Simulation summary

According to r²SCAN+rVV10, C11H19NO4 [#1] has an average Bader charge of C of 0.45 e, an average Bader charge of H of 0.06 e, an average Bader charge of O of -1.23 e and an average Bader charge of N of -1.24 e. At the r²SCAN+rVV10 level, non-crystalline 44.9In2O3-26.1GeO2-18.8SnO2-10.1ZnO (mol%) (remark: a learned potential made the glass) shows a mass density (ρ) of 6.36 g cm⁻³. According to HSE06, cubic perovskite BaNbO3 [#221] (+0.5% biaxial strain parallel to (111)) has a calculated VBM–CBM gap of 0.0 eV. According to r2SCAN, B2 Co1 Ir2 Sc1 [#66] has a density of electronic states g(E) within roughly 0.4 eV on either side of the Fermi level of 0.400 states/eV per atom.